Crystal	Space group	Method	Result
PbCuI3	R3m	r2SCAN+rVV10	magnetic moment 0.00 μB per formula unit
Rh$_{5}$Fe$_{4}$Mg	P4/mmm	HSE06	total magnetic moment per formula unit 18.70 μB